Calculated properties

r²SCAN gives ZrSnO4 in Cmmm a direction-averaged CLTE at 300 K (full QHA with r2SCAN) of 3.3 ×10⁻⁶ K⁻¹, a percentage of the positive CTE contribution offset by negative-Grüneisen modes at 300 K (r2SCAN) of 19 % and a phonon thermal conductivity divided by linear expansion coefficient at 300 K from r2SCAN of 9.16 MW/m.